When strontium scandium iridium oxide (SrScIrO<sub>6</sub>) (P312) is calculated with r2SCAN, the rms vibrational amplitude of strontium along a single axis at T = 0 K is 0.043 Å, the rms vibrational amplitude of scandium along a single axis at T = 0 K is 0.047 Å, the rms vibrational amplitude of iridium along a single axis at T = 0 K is 0.030 Å and the rms vibrational amplitude of oxygen along a single axis at T = 0 K is 0.060 Å.
When niobium arsenide (NbAs) (I4<sub>1</sub>md) is calculated with r2SCAN, the rms vibrational amplitude of niobium along a single axis at T = 0 K is 0.032 Å and the rms vibrational amplitude of arsenic along a single axis at T = 0 K is 0.035 Å.
When Cd4ZnS5 (R3m) is calculated with r2SCAN, the rms vibrational amplitude of cadmium along a single axis at T = 0 K is 0.047 Å, the rms vibrational amplitude of zinc along a single axis at T = 0 K is 0.051 Å and the rms vibrational amplitude of sulfur along a single axis at T = 0 K is 0.053 Å.
We ran r2SCAN on SnGeSi2 (I-42d) and found that its rms vibrational amplitude of tin along a single axis at T = 0 K is 0.038 Å, its rms vibrational amplitude of germanium along a single axis at T = 0 K is 0.041 Å and its rms vibrational amplitude of silicon along a single axis at T = 0 K is 0.049 Å.